Simulation summary

Crystal  Symmetry  Method  Plasma frequency ωp [eV]  Root-mean-square Fermi velocity [×10⁵ m/s]  λ × ρ0 [×10⁻¹⁶ Ω m²]  min. plasma freq. [eV]  Drude plasma energy (maximum over directions) [eV]  ρλ product along the best axis [×10⁻¹⁶ Ω m²]
Ta₂Nb₃Ru  Cmmm  r²SCAN  5.53  5.57  9.67  5.03  6.28  7.75
Y3AgAl3Sn2  P-62m  r²SCAN  3.48  5.35  22.4  2.92  3.72  19.7
CaPt₈P₂  C2/m  r²SCAN  3.92  4.69  16.3  3.12  4.34  13.6
Mg₅Pd₂Ag  Pbam  r²SCAN  6.10  8.97  12.6  5.83  6.52  11.5